## wurtzite MgO (No. 186)
PBE results
unit cell volume: 48.56 Å³
number of atoms in the cell: 4

## cubic perovskite CaSnO3 (Pm-3m)
PET-MAD-S 1.6 (machine-learned potential) results
unit cell volume: 64.89 Å³
number of atoms in the cell: 5

## PbHfO3 (Pbam)
vdW-DF3-opt2 results
unit cell volume (Z = 8): 563.2 Å³

## orthorhombic NbWRuNi5 (No. 25)
PBEsol results
unit cell volume (Z = 1): 97.35 Å³

## K2Li2PtO4 (C2/m)
r2SCAN results
unit cell volume: 216.7 Å³
number of atoms in the cell: 18

## trigonal La3C2 (No. 164)
PBEsol results
unit cell volume: 121.9 Å³
number of formula units Z: 1

## Au6In2BiSb3 (Pm)
PBEsol results
unit cell volume: 276.6 Å³
number of atoms in the cell: 12

## monoclinic ordered Mg0.5Cd0.5Se (No. 8)
r2SCAN+rVV10 results
unit cell volume (16 atoms): 434.6 Å³

## GaGe2Sb (I-42d)
LDA results
unit cell volume: 400.9 Å³
number of formula units Z: 4
volume per atom: 25.05 Å³

## MnPdP (P-62m)
HSE06 results
remark: not the ground state
unit cell volume (Z = 3): 134.0 Å³

## trigonal NaMgAuF6 (No. 149)
LDA results
unit cell volume (Z = 1): 111.2 Å³

## Ti4In3B2 (P-6m2)
r2SCAN results
unit cell volume: 144.3 Å³
number of atoms in the cell: 9

## chalcopyrite CuGaSe2
PET-MAD-S 1.6+D3(BJ) (machine-learned potential) results
unit cell volume (16 atoms): 343.8 Å³
volume per atom: 21.49 Å³

## triclinic Zn2Be8PoTe9 (No. 1)
r2SCAN+rVV10 results
unit cell volume (20 atoms): 474.0 Å³

## orthorhombic MnRe3Al2 (No. 38)
SOGGA results
unit cell volume (Z = 2): 160.9 Å³
volume per atom: 13.41 Å³

## tetragonal Ca2Al2SiO6(OH)2 (No. 121)
r2SCAN results
unit cell volume: 685.2 Å³
number of formula units Z: 4

## trigonal Hf4Sb2AsP (No. 164)
PET-OMAD-S (machine-learned potential) results
unit cell volume: 164.6 Å³
number of formula units Z: 1

## tetragonal NiPd3 (No. 129)
r2SCAN results
unit cell volume (8 atoms): 111.3 Å³

## rhombohedral K3Cu3P2 (No. 166)
PBEsol results
unit cell volume (hexagonal axes, 24 atoms): 538.4 Å³

## rhombohedral CaYB2S6 (No. 148)
OFR2 results
unit cell volume (hexagonal axes, 30 atoms): 666.5 Å³

## monoclinic RbBi5Te8 (No. 12)
r2SCAN+rVV10 results
unit cell volume (Z = 2): 1057 Å³

## cubic MgScCuZn (No. 216)
r2SCAN results
unit cell volume (Z = 4): 267.6 Å³

## cubic perovskite CsVF3
r2SCAN+U results
unit cell volume: 78.50 Å³
number of atoms in the cell: 5

## Ga2TaSe5 (C2)
r2SCAN+rVV10 results
unit cell volume (64 atoms): 1555 Å³

## orthorhombic Hf2SnSiO8 (No. 44)
r2SCAN results
unit cell volume: 267.8 Å³
number of formula units Z: 2

## Cs5RbPtTe2 (Pm)
r2SCAN+rVV10 results
unit cell volume: 410.4 Å³
number of formula units Z: 1

## trigonal AgGaTe2 (No. 156)
PBEsol results
unit cell volume (Z = 1): 105.5 Å³

## hexagonal BaRh2Ga9 (No. 191)
r2SCAN results
unit cell volume (Z = 1): 227.0 Å³

## orthorhombic Na4BaBr6 (No. 63)
r2SCAN+rVV10 results
unit cell volume (44 atoms): 1247 Å³

## orthorhombic LaSbO4 (No. 60)
r2SCAN results
unit cell volume (Z = 4): 362.4 Å³
volume per atom: 15.10 Å³

## tetragonal Sc2SbP (No. 123)
PET-OMAD-S (machine-learned potential) results
unit cell volume: 85.70 Å³
number of formula units Z: 1

## monoclinic Ta3GeSi5 (No. 5)
PET-MAD-S 1.6 (machine-learned potential) results
unit cell volume (18 atoms): 261.3 Å³